Simulation summary

Au2BaGe2 (I4/mmm) by r2SCAN => volume of the conventional unit cell 228.5 Å³, number of atoms in the cell 10
Ba6Na (P-1) by r2SCAN => volume of the conventional unit cell (Z = 1) 445.2 Å³
La6Tl3In (Pmm2) by PET-MAD-S 1.6 (machine-learned potential) => volume of the conventional unit cell (10 atoms) 319.6 Å³
ZnIn2Te4 (I-4) by HSE06+D3 => volume of the conventional unit cell (14 atoms) 446.5 Å³
CdHgS4Zn2 (R3m) by r2SCAN => volume of the conventional unit cell (hexagonal axes, 24 atoms) 539.7 Å³
Re3S3SeTe2 (Cm) by r²SCAN+D3(BJ) => volume of the conventional unit cell 377.5 Å³, number of formula units Z 2
Al2AsP (Pmn21) by PBEsol => volume of the conventional unit cell 347.1 Å³, number of formula units Z 4
Ni5Au2Sb (I4/mmm) by HSE06 (remark: doubtful: it relaxed to a cell whose proportions differ from the given one's by over 8%) => volume of the conventional unit cell (16 atoms) 211.8 Å³, volume per atom 13.24 Å³
CdMgSb4Sn2 (I-4) by r2SCAN => volume of the conventional unit cell 557.8 Å³, number of formula units Z 2
In2PCl (P-6m2) by LDA => volume of the conventional unit cell 254.7 Å³, number of atoms in the cell 8
Cu2Ir (C2/m) by PBEsol => volume of the conventional unit cell 148.8 Å³, number of formula units Z 4
SZr3 (P6322) by PBEsol => volume of the conventional unit cell 168.6 Å³, number of atoms in the cell 8
LuMg3N3O3Sc2 (C2/m) by HISS => volume of the conventional unit cell (Z = 2) 261.8 Å³
MgNi2 (Pnma) by HISS => volume of the conventional unit cell 146.9 Å³, number of formula units Z 4
L12 Ni3Si by CHGNet 0.3.0 (machine-learned potential) => volume of the conventional unit cell 42.74 Å³, number of atoms in the cell 4
FSeTl3 (P21/m) by PBEsol => volume of the conventional unit cell (Z = 2) 270.7 Å³